{"compound": "Na2PbNpBr8", "space_group": "P2/m", "method": "r2SCAN+rVV10", "total magnetic moment per formula unit [μB]": 0.00}
{"compound": "Cr2SnGe", "space_group": "P21/m", "method": "r2SCAN meta-GGA", "total magnetization [μB per formula unit]": 0.00}
{"compound": "Cs2ErInBr6", "space_group": "P2_1/c", "method": "HSEsol", "remark": "4f moments left out", "magnetic moment per formula unit [μB]": 0.00}
{"compound": "rhombohedral CrCl3", "space_group": "R-3", "method": "HSE06 hybrid DFT", "total spin moment [μB/formula unit]": 3.0}
{"compound": "ZrAuIn", "space_group": "F-43m", "method": "HSE06 hybrid DFT", "total magnetic moment [μB/formula unit]": 0.00}
{"compound": "Ti6Al2C", "space_group": "Fm-3m", "method": "HSE06 hybrid DFT", "M_tot per f.u. [μ_B]": 2.68}
{"compound": "PuNi3-type GdFe3", "method": "r2SCAN meta-GGA", "total magnetic moment [μB per formula unit]": 0.62}
{"compound": "CuNbO3", "space_group": "R3c", "method": "r2SCANh", "magnetic moment [μB per formula unit]": 0.00}
{"compound": "Pt3B2", "space_group": "R-3c", "method": "DFT (PBE)", "magnetic moment per formula unit [μB]": 0.00}
{"compound": "ZrIr2Zn", "space_group": "Fm-3m", "method": "r2SCAN meta-GGA", "total spin moment [μB/formula unit]": 0.00}
{"compound": "Li2Sn2S3", "space_group": "C2/m", "method": "r2SCAN+rVV10", "total spin moment [μB per formula unit]": 0.00}
{"compound": "Ba2Sr2Ti2Nb4O13", "space_group": "Fmm2", "method": "r2SCAN meta-GGA", "net moment per formula unit [μB]": 0.00}